Computed values

r²SCAN+rVV10 gives Be3SiAs2Se2 [#26] a volume of the unit cell of 287.4 Å³ and a number of atoms in the cell of 16.
r²SCAN+rVV10 gives MgBe4TeSe4 [#4] a volume of the conventional unit cell (Z = 2) of 393.6 Å³ and a volume per atom of 19.68 Å³.
DFT-PBEsol predicts that NiPd5In4 [#12] has a unit cell volume of 363.5 Å³ and a number of atoms in the cell of 20.
PET-OMat (a learned potential that was trained on PBE), at its own relaxed structure and not DFT's gives rock-salt ZrN [Fm-3m] a cell volume V (Z = 4) of 97.04 Å³.
r²SCAN+rVV10 gives C10H18O4 [#2] a unit-cell volume (Z = 1) of 254.1 Å³ and a volume per atom of 7.940 Å³.
DFT-r2SCAN gives NiZnAl4 [P4/mcc] a unit cell volume (12 atoms) of 176.4 Å³.
DFT-PBEsol gives LiLuNiGe [#216] a conventional cell volume of 229.8 Å³ and a number of formula units Z of 4.
rVV10 predicts that C12H4I4O2S4 [#2] has a volume of the conventional unit cell of 434.7 Å³ and a number of atoms in the cell of 26.
MACE-MPA-0+D3(BJ) (machine-learned potential) gives K5AuAs2 [R-3m] a volume of the conventional unit cell (hexagonal axes) of 722.3 Å³ and a number of formula units Z of 3.
DFT-PBEsol gives ZnO [F-43m] a volume of the unit cell (Z = 4) of 94.36 Å³.
DFT-PBEsol gives SrPbBi2 [#123] a unit cell volume (4 atoms) of 123.8 Å³.
DFT-r2SCAN gives magnesium tin nitride (MgSnN2) [#156] a conventional cell volume of 56.10 Å³ and a number of atoms in the cell of 4.